r2SCAN+rVV10 run on amorphous Si58N29C8H5 at 2.353 g/cm³ (remark: a learned potential made the glass) finished: harmonic phonon specific heat at 100 K = 0.221 kJ/(kg K), harmonic phonon specific heat at 150 K = 0.388 kJ/(kg K), harmonic phonon specific heat at 200 K = 0.532 kJ/(kg K), harmonic phonon specific heat at 250 K = 0.648 kJ/(kg K), harmonic phonon specific heat at room temperature = 0.741 kJ/(kg K), harmonic phonon specific heat at 400 K = 0.872 kJ/(kg K)
r2SCAN+rVV10 run on amorphous Si-O-N (N/(N+O) = 0.78) (remark: a learned potential made the glass) finished: harmonic phonon specific heat at 100 K = 0.169 kJ/(kg K), harmonic phonon specific heat at 150 K = 0.320 kJ/(kg K), harmonic phonon specific heat at 200 K = 0.460 kJ/(kg K), harmonic phonon specific heat at 250 K = 0.585 kJ/(kg K), harmonic phonon specific heat at room temperature = 0.690 kJ/(kg K), harmonic phonon specific heat at 400 K = 0.850 kJ/(kg K)
r2SCAN+rVV10 run on amorphous Si0.39Hf0.37Al0.24Ox (remark: a learned potential made the glass) finished: harmonic phonon specific heat at 500 K = 0.527 kJ/(kg K), harmonic phonon specific heat at 600 K = 0.553 kJ/(kg K)